Simulation summary

crystal & space group & functional & result \\
\hline
Li₃MnSb₄O₁₂ & P1, no. 1 & r2SCAN+U & Mn 3d partial density of states at the Fermi level per eV per Mn atom 0.012; Sb 5s partial density of states at the Fermi level per eV per Sb atom 0.13; Sb 5p partial density of states at the Fermi level per eV per Sb atom 0.021; O 2p partial density of states at the Fermi level per eV per O atom 0.046 \\
Sr₂Ni₅Zn₁₂ & R-3m, no. 166 & DFT-r2SCAN & reflectivity for light of wavelength 450 nm 55 %; reflectivity for light of wavelength 550 nm 54 %; reflectivity for light of wavelength 633 nm 60 %; reflectivity for light of wavelength 650 nm 61 % \\